First-principles data

1. Ni14GeAs (P4/mmm): DFT-r2SCAN closest Ni–Ni contact distance 2.46 angstrom, minimum Ni–As interatomic distance 2.49 angstrom, minimum Ni–Ge interatomic distance 2.49 angstrom
2. Bi2AuSr2 (C2/m, #12): r2SCAN+rVV10 minimum Au–Bi interatomic distance 2.86 angstrom, minimum Sr–Bi interatomic distance 3.36 angstrom
3. C10H8O8Zn (C2/c): r2SCAN+rVV10 minimum H–O interatomic distance 0.98 angstrom, minimum H–C interatomic distance 1.08 angstrom, minimum C–O interatomic distance 1.27 angstrom, minimum Zn–O interatomic distance 1.93 angstrom
4. Cs3VO8C (Cm, #8): DFT-r2SCAN minimum C–O interatomic distance 1.26 angstrom, closest O–O contact distance 1.44 angstrom, minimum V–O interatomic distance 1.63 angstrom, minimum Cs–O interatomic distance 2.96 angstrom
5. GaLaBa2Se5 (P-1, #2): r2SCAN+rVV10 minimum Ga–Se interatomic distance 2.35 angstrom, minimum La–Se interatomic distance 2.94 angstrom, minimum Ba–Se interatomic distance 3.25 angstrom
6. Sn3VLa (P63/mmc, #194): DFT-r2SCAN minimum V–Sn interatomic distance 2.74 angstrom, minimum La–Sn interatomic distance 3.45 angstrom
7. Ga3Y8Te4Se (R-3m, #166): r2SCAN+rVV10 minimum Y–Ga interatomic distance 2.89 angstrom, minimum Y–Se interatomic distance 2.94 angstrom, minimum Y–Te interatomic distance 3.09 angstrom
8. C16H23N3O6 (P1, #1): r2SCAN+rVV10 minimum H–O interatomic distance 0.99 angstrom, minimum H–N interatomic distance 1.01 angstrom, minimum C–H interatomic distance 1.08 angstrom, minimum C–O interatomic distance 1.22 angstrom, minimum C–N interatomic distance 1.29 angstrom, closest C–C contact distance 1.38 angstrom
9. C12H15NO4S (P-1, #2): r2SCAN+rVV10 minimum H–N interatomic distance 1.02 angstrom, minimum C–H interatomic distance 1.08 angstrom, minimum C–O interatomic distance 1.21 angstrom, closest C–C contact distance 1.34 angstrom, minimum O–S interatomic distance 1.44 angstrom
10. Bi4ScYLa2 (P2/m, #10): r2SCAN+rVV10 minimum Sc–Bi interatomic distance 3.08 angstrom, minimum Y–Bi interatomic distance 3.14 angstrom, minimum La–Bi interatomic distance 3.25 angstrom
11. PdTlI2Br6 (P1, #1): r2SCAN+rVV10 minimum Pd–Br interatomic distance 2.46 angstrom, minimum I–Br interatomic distance 2.69 angstrom, minimum Tl–Br interatomic distance 3.11 angstrom
12. RhCs3I6 (C2/m, #12): r2SCAN+rVV10 minimum Rh–I interatomic distance 2.69 angstrom, minimum Cs–I interatomic distance 3.63 angstrom
13. C6H4BO2Br (C2/c, #15): r2SCAN+rVV10 minimum C–H interatomic distance 1.08 angstrom, minimum B–O interatomic distance 1.38 angstrom, closest C–C contact distance 1.38 angstrom, minimum B–Br interatomic distance 1.90 angstrom
14. AlZn4Ag3La2 (P-4m2, #115): DFT-r2SCAN minimum Ag–Zn interatomic distance 2.59 angstrom, minimum Zn–Al interatomic distance 2.61 angstrom, minimum La–Zn interatomic distance 3.32 angstrom
15. NiCoSe4 (P21/c): DFT-r2SCAN closest Se–Se contact distance 2.40 angstrom, minimum Co–Se interatomic distance 2.42 angstrom, minimum Ni–Se interatomic distance 2.52 angstrom
16. Au2Zr3 (P4/mmm, #123): DFT-r2SCAN minimum Zr–Au interatomic distance 2.98 angstrom, closest Zr–Zr contact distance 3.17 angstrom
17. Zn2CaSr3 (P4mm, #99): DFT-r2SCAN minimum Ca–Zn interatomic distance 3.20 angstrom, minimum Sr–Zn interatomic distance 3.33 angstrom
18. AuAgHf4N2 (Amm2, #38): DFT-r2SCAN minimum Hf–N interatomic distance 2.22 angstrom, minimum Ag–Au interatomic distance 2.74 angstrom
19. C26H34Br2N2 (P-1, #2): r2SCAN+rVV10 minimum H–N interatomic distance 1.02 angstrom, minimum C–H interatomic distance 1.08 angstrom, closest C–C contact distance 1.38 angstrom, minimum C–Br interatomic distance 1.90 angstrom
20. CuNiBaGe2 (I-4m2, #119): DFT-r2SCAN minimum Cu–Ge interatomic distance 2.38 angstrom, minimum Ni–Ge interatomic distance 2.38 angstrom, minimum Ba–Ge interatomic distance 3.48 angstrom
21. CaBaGe (Pnma, #62): DFT-r2SCAN minimum Ca–Ge interatomic distance 3.10 angstrom, minimum Ba–Ge interatomic distance 3.39 angstrom
22. Y8GeAs3Te4 (R-3m, #166): r2SCAN+rVV10 minimum Y–Ge interatomic distance 2.86 angstrom, minimum Y–As interatomic distance 2.87 angstrom, minimum Y–Te interatomic distance 3.11 angstrom
23. C24H32N2O4 (P-1, #2): r2SCAN+rVV10 minimum H–O interatomic distance 1.03 angstrom, minimum C–H interatomic distance 1.08 angstrom, minimum C–N interatomic distance 1.28 angstrom, minimum C–O interatomic distance 1.33 angstrom, closest C–C contact distance 1.38 angstrom
24. RhCaGe (P21/c, #14): DFT-r2SCAN minimum Rh–Ge interatomic distance 2.40 angstrom, minimum Ca–Rh interatomic distance 2.97 angstrom
25. GaS (C2/m): r2SCAN+rVV10 minimum Ga–S interatomic distance 2.32 angstrom
26. HgCu2K2Cl6 (C2/m, #12): r2SCAN+rVV10 minimum Cu–Cl interatomic distance 2.20 angstrom, minimum Hg–Cl interatomic distance 2.65 angstrom, minimum K–Cl interatomic distance 3.08 angstrom
27. TiPdTe2 (P21/c, #14): r2SCAN+rVV10 minimum Pd–Te interatomic distance 2.62 angstrom, minimum Pd–Ti interatomic distance 2.74 angstrom
28. AuCeGeH (P4/nmm, #129): DFT-r2SCAN minimum Ce–H interatomic distance 2.44 angstrom, minimum Au–Ge interatomic distance 2.67 angstrom
29. Cu3Ni (P-6m2, #187): DFT-r2SCAN closest Cu–Cu contact distance 2.50 angstrom, closest Ni–Ni contact distance 2.50 angstrom
30. YSc2Ag2 (P4/mbm): DFT-r2SCAN closest Ag–Ag contact distance 2.93 angstrom, minimum Sc–Ag interatomic distance 2.95 angstrom, minimum Y–Ag interatomic distance 3.16 angstrom
31. Zr4CoS8 (C2/m, #12): DFT-r2SCAN minimum Co–S interatomic distance 2.47 angstrom, minimum Zr–S interatomic distance 2.54 angstrom
32. PuNiZnO6 (C2/c, #15): r2SCAN+U minimum Ni–O interatomic distance 1.87 angstrom, minimum Pu–O interatomic distance 1.94 angstrom, minimum Zn–O interatomic distance 2.06 angstrom